Computed values

CsCeS₂ [R3̄m, No. 166] was studied in r2SCAN+rVV10, where its total magnetic moment equals 1.0 μB per formula unit.
Within SOGGA, MnNi₅Ga₄ [P4/mmm, No. 123] (remark: another spin order may be lower) is found to have a total magnetic moment of 4.12 μB per formula unit.
SnReSe₄ [P2/m, No. 10] was studied in r2SCAN (remark: another spin order may be lower), where its total magnetic moment equals 1.37 μB per formula unit.
Within r2SCAN, Zr2WMo3 [R-3m] is found to have a total magnetic moment of 0.00 μB per formula unit.